Simulation summary

At the DFT (LDA) level, Cs2Pb2Cl3Br3 (space group Cm) shows a volume of the conventional unit cell of 728.3 Å³, a number of formula units Z of 2 and a volume per atom of 36.42 Å³.
At the r²SCAN+D3(BJ)-ATM level, C5H4N2O2 (space group P2_1/m, no. 11) shows a volume of the conventional unit cell of 250.0 Å³ and a number of formula units Z of 2.
According to PET-OMat-S (machine-learned potential), SnCdSeTe (space group Pmm2) has a volume of the conventional unit cell (4 atoms) of 149.0 Å³ and a volume per atom of 37.25 Å³.
According to MACE-MPA-0 (machine-learned potential), B2 MgAu has a volume of the conventional unit cell (2 atoms) of 35.99 Å³.
According to DFT-r2SCAN, PbBrCl (space group P4/nmm) has a volume of the conventional unit cell of 169.0 Å³ and a number of atoms in the cell of 6.
At the DFT-PBEsol level, KLiAl2Si2 (space group P4mm, no. 99) shows a volume of the conventional unit cell of 134.7 Å³ and a number of formula units Z of 1.
According to DFT-r2SCAN, ScTa3N6 (space group C2/m, no. 12) has a volume of the conventional unit cell (Z = 2) of 249.8 Å³ and a volume per atom of 12.49 Å³.
According to PET-OMAD-S (machine-learned potential), Pt2MgGa (space group P4/mmm) has a volume of the conventional unit cell (4 atoms) of 60.00 Å³.
According to DFT-HSE06, YZnPtGe2 (space group F222, no. 22) has a volume of the conventional unit cell of 359.9 Å³ and a number of formula units Z of 4.
At the DFT-r2SCAN level, SnZnS2 (space group P3m1, no. 156) shows a volume of the conventional unit cell (4 atoms) of 92.96 Å³ and a volume per atom of 23.24 Å³.
According to DFT-r2SCAN, W (space group Fm-3m) has a volume of the conventional unit cell (4 atoms) of 65.09 Å³.
According to GFN1-xTB (tight binding), diamond cubic Sn has a volume of the conventional unit cell (8 atoms) of 275.5 Å³.
According to DFT (LDA), Mg2TiAl (space group F222, no. 22) (remark: doubtful: it relaxed to a cell whose proportions differ from the given one's by over 8%) has a volume of the conventional unit cell (16 atoms) of 288.9 Å³ and a volume per atom of 18.06 Å³.
At the RPBE level, chalcopyrite CuBSe2 (space group I-42d) shows a volume of the conventional unit cell of 295.5 Å³ and a number of atoms in the cell of 16.
According to MS0, TiSnSe2Te2 (space group C2/m, no. 12) has a volume of the conventional unit cell (Z = 2) of 329.1 Å³ and a volume per atom of 27.42 Å³.
At the DFT-r2SCAN level, VB2N2 (space group P63/mmc) shows a volume of the conventional unit cell of 72.00 Å³ and a number of formula units Z of 2.